formula & space group & system & method & remark & result \\
\hline
SnTe3 & #123 & bismuth-on-tin substitution, 1 in every 8 substituted & WC & doubtful: it includes the strain energy of another functional's geometry & substitution energy E_sub 0.36 eV \\
BaY4Si5O17 & P21/m & La on Ba's site & HSE06 & - & (1+/0) charge transition level above the VBM 5.85 eV; (1+/0) charge transition level below the CBM 0.80 eV; (0/1−) charge transition level above the VBM 6.59 eV; (0/1−) charge transition level below the CBM 0.05 eV \\
MgZnO2 & #115 & - & SevenNet-l3i5+D3(BJ) (machine-learned potential) & - & V/N 12.0 Å³ per atom \\
TiB on SiGe(001) & - & - & r2SCAN with HSE06 band edges & this method failed its lab check & electron barrier height 0.59 eV; hole barrier height 0.44 eV \\